r²SCAN+rVV10 run on MgKP (P4/nmm, no. 129) finished: total (electronic + ionic) dielectric constant used for polaron modeling = 10.0